Simulation summary

r2SCAN predicts that VPdPtAu [P4mm] has an absolute value of the nuclear quadrupole coupling constant of palladium of 39.5 MHz and a highest ν_NQR(Pd) of 11.4 MHz.

r2SCAN+rVV10 predicts that Rb2NaBiBr6 [P21/c] has an absolute value of the nuclear quadrupole coupling constant of sodium of 0.384 MHz, a highest ν_NQR(Na) of 0.210 MHz, a bismuth electric field gradient (Vzz) of 2.26 ×10²¹ V/m², a quadrupole asymmetry parameter for bismuth of 0.76, an absolute value of the nuclear quadrupole coupling constant of bismuth of 23.1 MHz and a highest ν_NQR(Bi) of 3.66 MHz.

r2SCAN gives BaNiN₃ [C2/m] an absolute value of the nuclear quadrupole coupling constant of nickel of 26.5 MHz and a highest ν_NQR(Ni) of 13.7 MHz.

r2SCAN+rVV10 predicts that C4H14Cl2N2O6Zn [C2/c] has an absolute value of the nuclear quadrupole coupling constant of zinc of 9.35 MHz, a highest ν_NQR(Zn) of 2.61 MHz, a chlorine electric field gradient (Vzz) of 10.4 ×10²¹ V/m², a quadrupole asymmetry parameter for chlorine of 0.14, an absolute value of the nuclear quadrupole coupling constant of chlorine of 20.5 MHz and a highest ν_NQR(Cl) of 10.3 MHz.

r2SCAN gives BaPdSnGe2 [I4mm] an absolute value of the nuclear quadrupole coupling constant of germanium of 45.9 MHz and a highest ν_NQR(Ge) of 7.58 MHz.

r2SCAN+U gives KNp(AsO₄)₂ [C2/m] an absolute value of the nuclear quadrupole coupling constant of arsenic of 99.6 MHz and a highest ν_NQR(As) of 52.9 MHz.

r2SCAN predicts that CaMg11Zn [C2/m] has an absolute value of the nuclear quadrupole coupling constant of zinc of 4.28 MHz and a highest ν_NQR(Zn) of 1.28 MHz.

r2SCAN predicts that CoRh6Zn [C2/m] has an absolute value of the nuclear quadrupole coupling constant of zinc of 0.461 MHz and a highest ν_NQR(Zn) of 0.124 MHz.

r2SCAN+U+rVV10 predicts that RbNiCoCl6 [P312] has an absolute value of the nuclear quadrupole coupling constant of nickel of 1.82 MHz, a highest ν_NQR(Ni) of 0.908 MHz, a cobalt electric field gradient (Vzz) of -0.74 ×10²¹ V/m², a quadrupole asymmetry parameter for cobalt of 0.00, an absolute value of the nuclear quadrupole coupling constant of cobalt of 7.51 MHz and a highest ν_NQR(Co) of 1.61 MHz.

r2SCAN gives SrAg₂InGe [Imm2] an absolute value of the nuclear quadrupole coupling constant of indium of 90.8 MHz, a highest ν_NQR(In) of 14.8 MHz, a germanium electric field gradient (Vzz) of 3.69 ×10²¹ V/m², a quadrupole asymmetry parameter for germanium of 0.20, an absolute value of the nuclear quadrupole coupling constant of germanium of 17.5 MHz and a highest ν_NQR(Ge) of 2.91 MHz.

r2SCAN predicts that CaNiZn₂ [Cmcm] has an absolute value of the nuclear quadrupole coupling constant of nickel of 7.82 MHz, a highest ν_NQR(Ni) of 3.92 MHz, a zinc electric field gradient (Vzz) of 4.95 ×10²¹ V/m², a quadrupole asymmetry parameter for zinc of 0.57, an absolute value of the nuclear quadrupole coupling constant of zinc of 14.6 MHz and a highest ν_NQR(Zn) of 4.15 MHz.

r2SCAN predicts that BiMgGaS₄ [Imma] has an absolute value of the nuclear quadrupole coupling constant of magnesium of 2.68 MHz, a highest ν_NQR(Mg) of 0.789 MHz, a gallium electric field gradient (Vzz) of 2.82 ×10²¹ V/m², a quadrupole asymmetry parameter for gallium of 0.76, an absolute value of the nuclear quadrupole coupling constant of gallium of 11.6 MHz and a highest ν_NQR(Ga) of 6.37 MHz.

r2SCAN+rVV10 gives NiNTe [P2₁/c] an absolute value of the nuclear quadrupole coupling constant of nitrogen of 5.55 MHz, a highest ν_NQR(N) of 4.17 MHz, a tellurium electric field gradient (Vzz) of 19.5 ×10²¹ V/m² and a quadrupole asymmetry parameter for tellurium of 0.61.

r2SCAN gives Ba2Pd2In [Fdd2] an absolute value of the nuclear quadrupole coupling constant of palladium of 150 MHz, a highest ν_NQR(Pd) of 41.2 MHz, an indium electric field gradient (Vzz) of -6.31 ×10²¹ V/m², a quadrupole asymmetry parameter for indium of 0.06, an absolute value of the nuclear quadrupole coupling constant of indium of 118 MHz and a highest ν_NQR(In) of 19.6 MHz.

r2SCAN predicts that Pd₂Cu₂AgAu₂ [C2/m] has an absolute value of the nuclear quadrupole coupling constant of copper of 6.63 MHz, a highest ν_NQR(Cu) of 3.33 MHz, a silver electric field gradient (Vzz) of 1.95 ×10²¹ V/m² and a quadrupole asymmetry parameter for silver of 0.11.

r2SCAN+rVV10 predicts that Rb₂HfSeS₂ [Cmcm] has an absolute value of the nuclear quadrupole coupling constant of sulfur of 0.372 MHz and a highest ν_NQR(S) of 0.194 MHz.

r2SCAN+U gives GeVO₄ [I4̄] an absolute value of the nuclear quadrupole coupling constant of vanadium of 9.78 MHz, a highest ν_NQR(V) of 2.10 MHz, an oxygen electric field gradient (Vzz) of 8.71 ×10²¹ V/m², a quadrupole asymmetry parameter for oxygen of 0.12, an absolute value of the nuclear quadrupole coupling constant of oxygen of 5.39 MHz and a highest ν_NQR(O) of 1.61 MHz.

r2SCAN gives Ca₂Ni₃Cu₄ [Fmmm] an absolute value of the nuclear quadrupole coupling constant of copper of 20.0 MHz and a highest ν_NQR(Cu) of 11.0 MHz.

r2SCAN predicts that HfZnGe [P4/nmm] has an absolute value of the nuclear quadrupole coupling constant of zinc of 4.93 MHz, a highest ν_NQR(Zn) of 1.48 MHz, a germanium electric field gradient (Vzz) of 8.57 ×10²¹ V/m², a quadrupole asymmetry parameter for germanium of 0.00, an absolute value of the nuclear quadrupole coupling constant of germanium of 40.6 MHz and a highest ν_NQR(Ge) of 6.77 MHz.

r2SCAN gives HfTa2Sb [Cmcm] an absolute value of the nuclear quadrupole coupling constant of antimony of 38.1 MHz and a highest ν_NQR(Sb) of 11.3 MHz.

r2SCAN+rVV10 gives cesium hexachloroantimonate(V) [C2/c] an absolute value of the nuclear quadrupole coupling constant of antimony of 17.3 MHz and a highest ν_NQR(Sb) of 4.82 MHz.

r2SCAN+rVV10 gives BaCd2SbP [P3m1] an absolute value of the nuclear quadrupole coupling constant of antimony of 28.5 MHz, a highest ν_NQR(Sb) of 8.54 MHz, a phosphorus electric field gradient (Vzz) of -2.28 ×10²¹ V/m² and a quadrupole asymmetry parameter for phosphorus of 0.00.

r2SCAN+rVV10 predicts that SrCaN [P21/m] has an absolute value of the nuclear quadrupole coupling constant of calcium of 1.52 MHz, a highest ν_NQR(Ca) of 0.307 MHz, a nitrogen electric field gradient (Vzz) of 1.13 ×10²¹ V/m², a quadrupole asymmetry parameter for nitrogen of 0.06, an absolute value of the nuclear quadrupole coupling constant of nitrogen of 0.559 MHz and a highest ν_NQR(N) of 0.427 MHz.

r2SCAN predicts that ThNi₂Zn [R3̄m] has an absolute value of the nuclear quadrupole coupling constant of nickel of 18.8 MHz, a highest ν_NQR(Ni) of 9.40 MHz, a zinc electric field gradient (Vzz) of 9.13 ×10²¹ V/m², a quadrupole asymmetry parameter for zinc of 0.00, an absolute value of the nuclear quadrupole coupling constant of zinc of 26.9 MHz and a highest ν_NQR(Zn) of 8.08 MHz.